{"formula": "B3 Co1 Mo3", "sg": "Cmcm", "xc": "r2SCAN", "unit cell volume [Å³]": 285.0, "number of formula units Z": 4, "volume per atom [Å³]": 10.18}
{"formula": "Cu3 Rh2", "sg": "I4/mmm", "xc": "r2SCAN", "volume of the unit cell [Å³]": 125.7, "number of atoms in the cell": 10}
{"formula": "Ba1 O3 Ti1", "sg": "P2_1/m", "xc": "r2SCAN", "unit-cell volume (Z = 2) [Å³]": 192.5}
{"formula": "Al1 Cu2 Pd1", "sg": "P4/mmm", "xc": "LDA", "volume of the conventional unit cell (4 atoms) [Å³]": 49.24}
{"formula": "Zr4Pt2NiPd", "sg": "P1", "xc": "PET-OMat-S (machine-learned potential)", "cell volume (8 atoms) [Å³]": 149.2, "volume per atom [Å³]": 18.65}
{"formula": "NaLaS2", "sg": "R-3m", "xc": "r2SCAN+rVV10", "unit cell volume (hexagonal axes) [Å³]": 301.2, "number of formula units Z": 3}
{"formula": "Ga1 In3 N3 Sb1", "sg": "Pm", "xc": "PET-OMAD-S (machine-learned potential)", "conventional cell volume (8 atoms) [Å³]": 150.7, "volume per atom [Å³]": 18.84}
{"formula": "Al4 Cu1 Ni2 Pt1", "sg": "Amm2", "xc": "MACE-MPA-0 (machine-learned potential)", "remark": "doubtful: it relaxed to a cell whose proportions differ from the given one's by over 8%", "unit cell volume (Z = 2) [Å³]": 207.3}
{"formula": "rock-salt LiBr", "sg": "Fm-3m", "xc": "PBE+D3", "unit cell volume [Å³]": 160.3, "number of formula units Z": 4}
{"formula": "C15 YFe2", "sg": "Fd-3m", "xc": "CHGNet 0.3.0 (machine-learned potential)", "conventional cell volume (Z = 8) [Å³]": 386.6}
{"formula": "Ga2 In1 N3", "sg": "Cm", "xc": "PBE", "cell volume V (24 atoms) [Å³]": 315.0}
{"formula": "O2 Ti1", "sg": "P4_2nm", "xc": "PBE", "cell volume V (6 atoms) [Å³]": 64.21}
{"formula": "In3 Ni2", "sg": "P-3m1", "xc": "r2SCAN", "cell volume V (Z = 1) [Å³]": 88.22}
{"formula": "As1 Mn1 Na1", "sg": "P4/nmm", "xc": "HSE06", "unit cell volume [Å³]": 128.2, "number of atoms in the cell": 6}
{"formula": "InAl3PAs3", "sg": "R3m", "xc": "MACE-MPA-0 (machine-learned potential)", "unit cell volume (hexagonal axes) [Å³]": 1154, "number of formula units Z": 6}
{"formula": "Sr3In3Sn2GeH3", "sg": "R3", "xc": "PBEsol", "volume of the unit cell (hexagonal axes, 36 atoms) [Å³]": 820.7}
{"formula": "Fe2 Nb4 O13", "sg": "Cmmm", "xc": "r2SCAN", "unit cell volume [Å³]": 997.1, "number of formula units Z": 4, "volume per atom [Å³]": 13.12}
{"formula": "Al2 Bi1 Rh2", "sg": "Pmma", "xc": "r2SCAN+rVV10", "unit cell volume [Å³]": 1363, "number of formula units Z": 16, "volume per atom [Å³]": 17.04}
{"formula": "Mo1 Pd1 Ta1 Ti1", "sg": "P4mm", "xc": "optB88-vdW", "unit cell volume (Z = 1) [Å³]": 65.36, "volume per atom [Å³]": 16.34}
{"formula": "Cu3PSe2S2", "sg": "Pmn21", "xc": "HSE06", "volume of the conventional unit cell (Z = 2) [Å³]": 306.2}
{"formula": "Ge", "sg": "P4_32_12", "xc": "SevenNet-0 (machine-learned potential)", "volume of the unit cell [Å³]": 257.4, "number of atoms in the cell": 12}
{"formula": "Sc2GeO2", "sg": "I4/mmm", "xc": "r2SCAN", "unit cell volume [Å³]": 159.1, "number of atoms in the cell": 10}
{"formula": "Br4 I2 In1 Na1 Sr2", "sg": "P1", "xc": "MACE-MPA-0 (machine-learned potential)", "cell volume (10 atoms) [Å³]": 408.0}
{"formula": "Si7 Sn3", "sg": "Cm", "xc": "PBEsol", "unit cell volume (20 atoms) [Å³]": 477.9}
{"formula": "ZrW3C4", "sg": "R-3m", "xc": "vdW-DF", "unit-cell volume (hexagonal axes, 24 atoms) [Å³]": 273.1}
{"formula": "Ba1 Mg1 O2", "sg": "P4/nmm", "xc": "PBEsol", "unit-cell volume (Z = 2) [Å³]": 119.4, "volume per atom [Å³]": 14.92}
{"formula": "Ag1 Ni1 Ti4", "sg": "P4/mmm", "xc": "optPBE-vdW", "unit-cell volume [Å³]": 96.58, "number of formula units Z": 1, "volume per atom [Å³]": 16.10}
{"formula": "zinc-blende CdSe", "sg": "F-43m", "xc": "PET-OMAD-S+D3(BJ) (machine-learned potential)", "volume of the conventional unit cell (8 atoms) [Å³]": 218.0}
{"formula": "antiperovskite Ba3SnO", "sg": "Pm-3m", "xc": "SevenNet-0 (machine-learned potential)", "unit cell volume (5 atoms) [Å³]": 168.6}
{"formula": "ScZr2Al", "sg": "Fm-3m", "xc": "PET-OMat-S (machine-learned potential)", "volume of the unit cell (Z = 4) [Å³]": 337.1}
{"formula": "InAl2Sb3", "sg": "I-4m2", "xc": "PET-OMAD-S (machine-learned potential)", "unit cell volume (Z = 2) [Å³]": 369.8}
{"formula": "2H-WSe2", "xc": "rVV10", "conventional cell volume (6 atoms) [Å³]": 128.3, "volume per atom [Å³]": 21.38}